First-principles data

shcherbinaite (vanadium(V) oxide) by PBEsol -> formation energy per atom -2.33 eV per atom; vs measured: formation enthalpy -1550 kJ/mol
Cs3SO4Cl (P-43m) by r2SCAN -> formation energy per atom -1.95 eV per atom
Hg₂Sn (P-3m1) by r²SCAN+rVV10, from the Fermi surface -> ⟨ω_p⟩ 7.76 eV
Mo₄Re₃Si₂₂W₄ (C2/m) by r2SCAN -> shear modulus 183 GPa, elastic modulus 434 GPa
Bi2O3 (P21/c), electrons by r²SCAN + spin-orbit coupling -> maximum power factor divided by relaxation time at room temperature 8.2 ×10¹⁰ W/(m K² s), maximum power factor divided by relaxation time at 600 K 13 ×10¹⁰ W/(m K² s), maximum power factor divided by relaxation time at 900 K 16 ×10¹⁰ W/(m K² s)
NaMnF₃ (sodium manganese trifluoride) (Pnma) by PBE -> bulk modulus B_0 60 GPa
F₄MnNa (P2₁/c), T = 300 K by r²SCAN+U -> third-order force as a percentage of the second-order force for classical thermal displacements 19, four-phonon percentage of the total scattering rate of heat-carrying phonons 20, percentage of lattice thermal conductivity from wave-like tunnelling 16
Ba₂CdIn (Fm-3m) by PBEsol -> calculated electronic band gap 0.00 eV